Compound	Symmetry	Case	Method	Remark	Result
Bi4Th3Sr	Cmmm, orthorhombic	-	r²SCAN	-	compression modulus 61 GPa
stannite-type SnFeCu2Se4	-	-	r²SCAN	-	compression modulus 64 GPa
Sc2MgO4	Fd-3m, cubic	temperature: 300	r²SCAN	-	lattice thermal conductivity along the c axis at room temperature (BTE, r2SCAN) 23.06 W m-1 K-1
In2Mg2Ba	P4/nmm, tetragonal	-	r²SCAN	-	Im ε_inter at ħω = 0.5 eV 54; Im ε_inter at ħω = 0.75 eV 31; Im ε_inter at ħω = 1 eV 25; Im ε_inter at ħω = 1.25 eV 14; Im ε_inter at ħω = 1.5 eV 10; Im ε_inter at ħω = 2 eV 14
CsNaAg2Te2	P-3m1	-	DD-r2SCANH with spin-orbit coupling	-	DD-r2SCANH minimum direct gap minus fundamental gap 0.00 eV
CrPbCsF6	Imma, orthorhombic	-	HSE	-	calculated direct gap Eg^dir 5.00 eV; calculated band gap with SOC 4.79 eV
Ti3CsF9	C2/m, monoclinic	-	HSE	-	maximum absolute site-projected moment within Ti spheres 0.99 μB
Ti4O3F9	C2, monoclinic	-	HSE	-	electronic dielectric constant 4.23; refraction index 2.06; birefringence δ 0.719; reflectance R (hν < Eg) 0.119; high-frequency polarizability α∞ 27.0 Å³ per formula unit
AlPt5Si	P4/mmm, tetragonal	-	GGA-PBEsol	-	shear modulus μ 96 GPa; Young's modulus of elasticity 254 GPa
Fr2Te2Se3	C2/m, monoclinic	-	r2SCAN+rVV10	-	shortest Te–Se bond length 2.79 angstrom; shortest Fr–Se bond length 3.66 angstrom
In3AuBa	I4mm, tetragonal	-	GGA-PBEsol	-	compression modulus 53 GPa
UPb2F8	I4/mmm, tetragonal	-	r2SCAN+U	-	formation enthalpy -3.2 eV/atom
FeCsSb	P4/nmm, tetragonal	pressurized to 4 GPa	mBEEF	-	atomic volume 28 Å³/atom
CdAg2SiTe3Se	Cm, monoclinic	-	r2SCAN+rVV10	-	shear modulus μ 14 GPa; Young's modulus of elasticity 38 GPa
UY3Tl4S8	R-3m, rhombohedral	-	r2SCAN+rVV10	-	formation enthalpy -1.6 eV/atom
ZnCaSrP2	Cmc21, orthorhombic	point defect Va_Sr, under the most favorable growth conditions for the defect	r2SCAN with HSE06 band edges	-	formation energy E_f of the defect with charge +3 for a Fermi level at the top of the valence band 3.18 eV; formation energy E_f of the defect with charge +2 for a Fermi level at the top of the valence band 2.91 eV; formation energy E_f of the defect with charge +1 for a Fermi level at the top of the valence band 3.76 eV; formation energy E_f of the defect with charge 0 for a Fermi level at the top of the valence band 2.89 eV; formation energy E_f of the defect with charge -2 for a Fermi level at the top of the valence band 3.28 eV
MnSO3·3H2O	P21/c, monoclinic	-	HSE	-	calculated band gap Eg 6.2 eV
InScMnBr6	P312, trigonal	-	r2SCAN+U+rVV10	-	avg. Bader vol. (Mn) 12.3 Å³; avg. Bader vol. (Sc) 10.4 Å³; avg. Bader vol. (In) 30.7 Å³; avg. Bader vol. (Br) 38.1 Å³
amorphous Si–B–Al–O–N (21.5 at.% Si, 11.7 at.% B, 3.3 at.% Al, 59.7 at.% O and 3.8 at.% N)	-	-	r2SCAN+rVV10	a learned potential made the glass	vibrational specific heat (harmonic, T = 100 K) 0.279 J/g·K; vibrational specific heat (harmonic, T = 150 K) 0.433 J/g·K; vibrational specific heat (harmonic, T = 200 K) 0.565 J/g·K; vibrational specific heat (harmonic, T = 250 K) 0.679 J/g·K; vibrational specific heat (harmonic, T = 300 K) 0.776 J/g·K; vibrational specific heat (harmonic, T = 400 K) 0.929 J/g·K
Ru2LiNaS6	C2, monoclinic	-	GGA-PBEsol	-	formation enthalpy -0.5 eV/atom
corundum-type Ta2Mg4O9	-	point defect Va_O, 6f site at (0.29, 0, 0.25)	HSE	further charges may be stable	ZPL energy for hole capture by the +1 charge state 3.41 eV; reorganisation energy λ for hole capture by a centre of charge +1 1.34 eV; average vibrational quantum for hole capture by a center of charge +1 58 meV; lower bound to the Huang-Rhys S factor for hole capture at a centre in charge state +1 23.0; classical NMP hole-capture barrier (initial charge state +1) 0.79 eV; peak emission energy Eem for hole capture at charge +1 (if radiative) 2.07 eV
MnKRbSe2S	C2/m, monoclinic	-	r²SCAN	With all its spins parallel, the crystal lies 31 meV per spin above this order in r2SCAN+rVV10, which is far less than in the model. So its spins don't follow the model, and none of these values can be relied on	mean-field transition temperature TMF 524 K; ΘCW -385 K; magnon band width 64 meV; spin-wave velocity along the fastest direction 35 km/s; spin-wave velocity along the slowest direction 4.1 km/s
InZnCu2	P4/mmm, tetragonal	-	r²SCAN	-	formation enthalpy 0.0 eV/atom
Ba2Sc2O5	Pbam	-	GLLB-SC	-	calculated band gap Eg 5.9 eV